First-principles data

Ca3Hf3Sn2C2 in P-4m2 by PBEsol -> unit cell volume (Z = 1) 201.0 Å³
NaSbO3 in Pm-3m by r²SCAN -> unit cell volume (5 atoms) 59.00 Å³